r2SCAN+DMFT at 600 K with a fixed double counting run on Fe₃MnSi₄ (space group No. 146) finished: minimum of the magnetic-ion character at the VBM and at the CBM (DMFT, 0 if gapless or if the gap is set by a wide band) = 0.00 %, electronic heat capacity coefficient by DMFT = 17.20 mJ/(mol K²)
PBEsol+DMFT run on Pd₈PtMg₃ (space group No. 166) finished: linear specific heat coefficient γ = 21.13 mJ/(mol K²)
DFT (r2SCAN) run on Rh₃InSr₂O₈ (space group No. 160) finished: vibrational entropy at 50 K = 25 J/(mol K), vibrational entropy at 100 K = 78 J/(mol K), vibrational entropy at 200 K = 189 J/(mol K), vibrational entropy at 298 K = 287 J/(mol K), vibrational entropy at 600 K = 500 J/(mol K), vibrational entropy at 1000 K = 671 J/(mol K)
DFT (r2SCAN) run on PtPd₅Ti₆ (space group No. 65) finished: convex hull distance ΔE_hull = 26 meV atom⁻¹, crystal binding energy relative to isolated atoms = 5.15 eV atom⁻¹, DOS(EF) = 0.78 per eV per atom, γ_bare = 22.2 mJ/(mol K²), density = 9.10 g/cc, ΔEf with SOC = -0.623 eV atom⁻¹
DFT (r2SCAN) run on AlIrCeH₂ (space group No. 194) finished: convex hull distance ΔE_hull = 76 meV atom⁻¹, crystal binding energy relative to isolated atoms = 4.62 eV atom⁻¹, DOS(EF) = 0.42 per eV per atom, γ_bare = 4.95 mJ/(mol K²), density = 8.60 g/cc, ΔEf with SOC = -0.743 eV atom⁻¹
DFT (r2SCAN) run on Ca2Ag3In5 (space group Cmc21) finished: convex hull distance ΔE_hull = 29 meV atom⁻¹, crystal binding energy relative to isolated atoms = 2.83 eV atom⁻¹, DOS(EF) = 0.36 per eV per atom, γ_bare = 8.4 mJ/(mol K²), density = 6.86 g/cc
PBEsol+DMFT run on ScFe4Si2 (space group P42/mnm), (001) surface, 7.4 Å film finished: linear specific heat coefficient γ = 94.22 mJ/(mol K²)
DFT (r2SCAN) run on AlRuFeV (space group No. 216) finished: CV,m at 50 K = 7.6 J/(mol K), CV,m at 100 K = 37.6 J/(mol K), CV,m at 200 K = 74.0 J/(mol K), CV,m at 298 K = 86.8 J/(mol K), CV,m at 600 K = 96.4 J/(mol K), CV,m at 1000 K = 98.4 J/(mol K)
DFT (r2SCAN) run on PtCo₅ (space group No. 8) finished: convex hull distance ΔE_hull = 66 meV atom⁻¹, crystal binding energy relative to isolated atoms = 4.90 eV atom⁻¹, DOS(EF) = 0.77 per eV per atom, γ_bare = 10.92 mJ/(mol K²), density = 11.68 g/cc, ΔEf with SOC = -0.011 eV atom⁻¹
DFT (r2SCAN) run on Ga₄RhCa (space group No. 63) finished: convex hull distance ΔE_hull = 73 meV atom⁻¹, crystal binding energy relative to isolated atoms = 3.69 eV atom⁻¹, DOS(EF) = 0.37 per eV per atom, γ_bare = 5.22 mJ/(mol K²), density = 6.46 g/cc
r2SCAN+rVV10 run on TlAm2Cl6 (space group P-31m) finished: convex hull distance ΔE_hull = 74 meV atom⁻¹, crystal binding energy relative to isolated atoms = 3.91 eV atom⁻¹, DOS(EF) = 0.64 per eV per atom, γ_bare = 13.50 mJ/(mol K²), density = 5.07 g/cc, ΔEf with SOC = -2.164 eV atom⁻¹
DFT (r2SCAN) run on Nb₅LaK₄O₁₅ (space group No. 12) finished: convex hull distance ΔE_hull = 0.0 meV atom⁻¹, crystal binding energy relative to isolated atoms = 6.18 eV atom⁻¹, DOS(EF) = 0.17 per eV per atom, γ_bare = 10.0 mJ/(mol K²), density = 5.15 g/cc
PBEsol+DMFT run on Ni₈N (space group No. 225), +1% [001] uniaxial strain finished: linear specific heat coefficient γ = 87.138 mJ/(mol K²)
r2SCAN+rVV10 run on BiZnSr₂Sb (space group No. 36) finished: vibrational entropy at 50 K = 42.0 J/(mol K), vibrational entropy at 100 K = 102.5 J/(mol K), vibrational entropy at 200 K = 180.5 J/(mol K), vibrational entropy at 298 K = 228.5 J/(mol K), vibrational entropy at 600 K = 314.5 J/(mol K), vibrational entropy at 1000 K = 378.0 J/(mol K)
r2SCAN+rVV10 run on Ca3AsP (space group P21/c) finished: vibrational entropy at 50 K = 13.5 J/(mol K), vibrational entropy at 100 K = 50.5 J/(mol K), vibrational entropy at 200 K = 116.0 J/(mol K), vibrational entropy at 298 K = 161.0 J/(mol K), vibrational entropy at 600 K = 245.5 J/(mol K), vibrational entropy at 1000 K = 308.5 J/(mol K)
DFT (r2SCAN) run on W₇Ti (space group No. 229) finished: vibrational entropy at 50 K = 15.2 J/(mol K), vibrational entropy at 100 K = 72.0 J/(mol K), vibrational entropy at 200 K = 176.0 J/(mol K), vibrational entropy at 298 K = 248.0 J/(mol K), vibrational entropy at 600 K = 383.2 J/(mol K), vibrational entropy at 1000 K = 484.0 J/(mol K)